## MgScHfFe (P4mm, #99)
r2SCAN results
unit-cell volume (4 atoms): 77.15 Å³

## Cu2Ag3Al4 (Fmm2, #42)
PBEsol results
conventional cell volume: 536.8 Å³
number of atoms in the cell: 36
volume per atom: 14.91 Å³

## 2H-WSe2 (P63/mmc)
LDA results
unit cell volume: 117.3 Å³
number of atoms in the cell: 6
volume per atom: 19.55 Å³

## Ni4Zn (I4/m, #87)
PBEsol results
conventional cell volume (Z = 2): 107.6 Å³
volume per atom: 10.76 Å³